First-principles data

Within r²SCAN, monoclinic Pb2PuO5 in #12 is found to have an energy above hull (E_hull) of 52 meV per atom, an atomization energy per atom of 4.87 eV atom⁻¹, a ρ of 9.08 g/cm³ and a SOC-corrected formation energy of -1.964 eV atom⁻¹.